Computed values

Within PBEsol+DMFT, the (110) surface of TiAu2Cu (space group P4/mmm) (8.4 Å film) is found to have a Sommerfeld constant of 18.156 mJ/(mol K²).